DFT results

1. BePb2SSe2 (P-3m1): DFT-PBEsol volume of the unit cell (6 atoms) 134.5 Å³
2. Cd6SSe3Te2 (C2/m): DFT-PBEsol unit cell volume (Z = 2) 561.6 Å³
3. K3AlTa4Si2O17 (C2/m): DFT (r2SCAN) unit cell volume 601.0 Å³, number of formula units Z 2
4. La13Ti10OsO42 (R3): r2SCAN+U unit cell volume (hexagonal axes) 2459 Å³, number of formula units Z 3
5. BaGaAlSe4 (P4/nbm): DFT (r2SCAN) cell volume V 410.3 Å³, number of formula units Z 2
6. Li2BeF4 (Pbam): r2SCAN0 unit cell volume 109.6 Å³, number of formula units Z 2
7. Hg7ZnSe3Te5 (R3m): DFT (r2SCAN) unit cell volume (hexagonal axes) 1557 Å³, number of formula units Z 3
8. NbAl2 (Fm-3m): PET-MAD-S 1.6 (machine-learned potential) unit-cell volume (Z = 4) 238.4 Å³
9. Ga7AlN3As5 (Cm): WC cell volume V 586.8 Å³, number of formula units Z 2
10. Pd5Ga (P-62m): DFT (r2SCAN) conventional cell volume (Z = 1) 88.47 Å³, volume per atom 14.75 Å³
11. Cd2Sn2BiP3 (C2): r2SCAN+rVV10 conventional cell volume (Z = 2) 443.8 Å³
12. AgSn2Te3 (Immm): HSE03 unit-cell volume (12 atoms) 349.1 Å³